Calculated properties

With r2SCAN+rVV10 with HSE06 band edges, we obtain for Bi2In4S9(001) (P2_1/m)/Ga2AsP(100) (P-4m2) [zincblende (110)] a hole barrier from Bi2In4S9 into Ga2AsP of -0.99 eV.